Computed values

crystal, symmetry, method, result
orthorhombic TlCeHgTe3 (thallium cerium mercury telluride), "Cmcm, No. 63", r²SCAN+rVV10, cell volume (Z = 4) 812.2 Å³
hexagonal TiS2 (titanium(IV) sulfide), "P6_3mc, No. 186", PBE+D3(BJ), conventional cell volume (Z = 2) 110.8 Å³